First-principles data

MgB2C2 (P-3m1) | HSE06 | calculated band gap 2.9 eV
antifluorite Na2Te | GLLB-SC | calculated band gap 4.5 eV
TiNiGe2 (Pmn21), (100) surface, 5.8 Å film | PBE | calculated band gap 0.0 eV
rh-In2O3 | DD-r2SCANH with spin-orbit coupling | calculated band gap 3.6 eV; vs lab value: optical gap = 3.7 eV (corundum (α))
PtHfSi (F-43m), biaxially strained by -0.75% in the (111) plane | GW (G0W0 from PBE) | calculated band gap 1.7 eV
KAuTe (Cmcm) | HSEsol | calculated band gap 2.5 eV
AlSe2H (Pma2) | HSE06 | calculated band gap 4.0 eV
BiMgHg (P4/nmm) | MS2 | calculated band gap 0.0 eV
RaP2F12 (P-1) | DD-r2SCANH with spin-orbit coupling | calculated band gap 14.3 eV
In4LuP5S20 (C2) | HSE06 | calculated band gap 3.3 eV
Al2AuAgSe4 (I-4) | HSE06 | calculated band gap 1.7 eV
InHgPd2 (P4/mmm) | r2SCAN | calculated band gap 0.0 eV
KF3 (P4/mbm) | G0W0 with spin-orbit coupling | calculated band gap 6.8 eV
RbZn4P3 (P4/mmm) | DD-r2SCANH with spin-orbit coupling | calculated band gap 1.1 eV
TiMgLu2O6 (Cm) | r2SCANh | calculated band gap 3.1 eV
NaSr3TaO6 (R-3c) | r2SCANh | calculated band gap 5.3 eV
K2MoO2S2 (C2/c) | HSE06 | calculated band gap 2.8 eV
Pt3PdGd (C2) | r2SCAN | calculated band gap 0.0 eV
Ruddlesden-Popper Ba2SnO4 (I4/mmm) | HSE06 | calculated band gap 4.4 eV
CaSrP (R3m) | PBEsol | calculated band gap 0.0 eV
B2AsSb (P-4m2), biaxially strained by +1% in the (100) plane | MS2 | calculated band gap 1.0 eV
BiPtEu (F-43m) | HSE06 | calculated band gap 0.0 eV
B6P (R-3m) | HSE06@PBE | calculated band gap 3.3 eV; vs lab value: band gap = 3.3 eV (boron carbide type, 300 K, indirect, E perpendicular to c, optical absorption)
NiCs2Cl6 (Fm-3m) | HSE06 | calculated band gap 1.9 eV